{"compound": "Pb₂PtO₄", "space_group": "Pbam, No. 55", "system": "neutral vacant O site", "method": "r²SCAN+rVV10", "vacancy-induced change in total magnetic moment [μ_B]": 0.00}
{"compound": "Ba₂CdTe₃", "space_group": "Pnma, No. 62", "system": "neutral vacant Te site", "method": "r²SCAN+rVV10", "vacancy-induced change in total magnetic moment [μ_B]": 0.00}
{"compound": "Ce₆YO₁₂", "space_group": "R3̄, No. 148", "system": "neutral vacant Ce site", "method": "r²SCAN", "vacancy-induced change in total magnetic moment [μ_B]": -4}
{"compound": "CaLaNiFeO₆", "space_group": "Pc, No. 7", "system": "neutral vacant O site", "method": "r²SCAN", "vacancy-induced change in total magnetic moment [μ_B]": 2}
{"compound": "Li₄Mg₂SiSe₂", "space_group": "P3̄m1, No. 164", "system": "neutral vacant Se site", "method": "r²SCAN", "vacancy-induced change in total magnetic moment [μ_B]": 0.00}
{"compound": "Ca₂Pd₂Ga", "space_group": "C2/c, No. 15", "system": "neutral vacant Ca site", "method": "r²SCAN", "vacancy-induced change in total magnetic moment [μ_B]": 0.00}
{"compound": "SrPdSi", "space_group": "P213", "system": "neutral Pd vacancy", "method": "r²SCAN", "vacancy-induced change in total magnetic moment [μ_B]": 0.00}
{"compound": "GaOsO₄", "space_group": "I4₁md, No. 109", "system": "neutral vacant O site", "method": "r²SCAN", "vacancy-induced change in total magnetic moment [μ_B]": 0.25}
{"compound": "monoclinic lanthanum orthovanadate", "system": "neutral vacant O site", "method": "HSE", "vacancy-induced change in total magnetic moment [μ_B]": 2}
{"compound": "sinoite (disilicon dinitride oxide)", "system": "neutral vacant N site", "method": "r²SCAN", "vacancy-induced change in total magnetic moment [μ_B]": 1}
{"compound": "SmCrGeO₅", "space_group": "Pbam, No. 55", "system": "neutral vacant O site", "method": "r²SCAN+U", "remark": "4f moments left out", "vacancy-induced change in total magnetic moment [μ_B]": 0.00}
{"compound": "CaBeO₂", "space_group": "P3₁21, No. 152", "system": "neutral vacant O site", "method": "r²SCAN", "vacancy-induced change in total magnetic moment [μ_B]": 0.00}